CuBi<sub>2</sub>O<sub>2</sub>Br<sub>3</sub> (P4/nmm) / vdW-DF3-opt2 / total magnetic moment per formula unit: 0.00 μB
SnFe<sub>2</sub> (Cmmm) / GGA-PBEsol / total spin moment: 0.00 μB/formula unit
NbZr<sub>7</sub>Pb<sub>8</sub>O<sub>24</sub> (Pm-3m) / r2SCANh / total magnetic moment: 0.00 μB/formula unit
In3Al2BiSb4 (R3m) / r2SCAN+rVV10 / total magnetic moment: 0.00 μB/formula unit
HfZrSnO5 (hafnium zirconium tin oxide) (Pnma) / r2SCAN+rVV10 / net moment per formula unit: 0.00 μB
Al<sub>3</sub>Mo (Immm) / r²SCAN / total magnetic moment per formula unit: 0.00 μB
Pt<sub>3</sub>Pd<sub>3</sub>FeMn (P2/m) / revTPSS (remark: another spin order may be lower) / total magnetic moment per formula unit: 8.82 μB
Gd3ScS6 (P21/m) / GGA-PBE / total magnetic moment: 0.00 μB/formula unit
FeRbF<sub>4</sub> (Pmmn) / r2SCAN+U / total magnetic moment: 0.00 μB/formula unit
Fe<sub>5</sub>B<sub>2</sub> (Cmmm) / r²SCAN / total magnetic moment: 12.20 μB per formula unit
Li<sub>2</sub>H<sub>2</sub>O (P4/nmm) / rev-vdW-DF2 / magnetic moment: 0.00 μB per formula unit
Ta2N (P-3m1) / r²SCAN / total magnetic moment per formula unit: 0.00 μB
Co<sub>6</sub>O<sub>12</sub>H<sub>5</sub> (P2<sub>1</sub>/m) / r²SCAN (remark: the magnetic order is undecided) / total magnetic moment per formula unit: 0.00 μB
PtNiSr<sub>4</sub> (R-3m) / GGA-PBEsol / magnetic moment per formula unit: 0.00 μB
orthorhombic perovskite TiCdO<sub>3</sub> (Pnma) / HSE06+D3 / net magnetic moment: 0.00 μB per formula unit
AlCo<sub>7</sub>Cu<sub>8</sub>O<sub>16</sub> (R-3m) / r2SCAN+U / net magnetic moment: 0.00 μB/formula unit
NbSeF<sub>9</sub> (R3) / r2SCAN+rVV10 / magnetic moment: 0.00 μB/formula unit
CuK<sub>2</sub>F<sub>4</sub> (P2<sub>1</sub>/c) / PBE+D3(BJ) / total magnetic moment: 1.00 μB per formula unit
Co<sub>8</sub>Si (I4/mmm) / r2SCAN+rVV10 / total magnetic moment per formula unit: 13.84 μB
PoSeS (Cm) / r2SCAN+D4 / magnetic moment: 0.00 μB/formula unit
Ru3Co3Rh2 (Pmm2) / GGA-PBEsol (remark: another spin order may be lower) / total magnetic moment per formula unit: 3.63 μB
V<sub>3</sub>Nb<sub>2</sub>Rb<sub>3</sub>O<sub>14</sub> (P31m) / r²SCAN / magnetic moment: 0.00 μB/formula unit
Cr<sub>2</sub>OSI<sub>2</sub> (Pmm2) / r2SCAN+rVV10 (remark: another spin order may be lower) / total moment μ<sub>tot</sub>: 6.00 μB per formula unit
full-Heusler SnTiCo<sub>2</sub> / rev-vdW-DF2 / total spin moment: 2.0 μB/formula unit
ZnCu<sub>2</sub>Mg<sub>2</sub>Ge (C2/m) / r²SCAN / magnetic moment: 0.00 μB/formula unit
Lu<sub>2</sub>O<sub>2</sub>Se (P-3m1) / HSE / magnetic moment per formula unit: 0.00 μB
Ag3Mn3VSe8 (R-3m) / GGA-PBEsol / net magnetic moment: 12.99 μB per formula unit
Pb<sub>2</sub>SbVO<sub>6</sub> (Pmm2) / GGA-PBEsol (remark: another spin order may be lower) / magnetic moment: 0.67 μB/formula unit
VScTe<sub>4</sub> (P-6m2) / LDA (remark: another spin order may be lower) / total magnetic moment: 0.84 μB per formula unit
V<sub>3</sub>CaO<sub>6</sub> (P4<sub>2</sub>/nmc) / r²SCAN / total spin moment: 5.0 μB per formula unit
KBaBi2O6 (I-42m) / r2SCAN+rVV10 / net moment: 0.00 μB/formula unit
Al2SiS (I-42d) / HSE / total magnetic moment: 0.00 μB/formula unit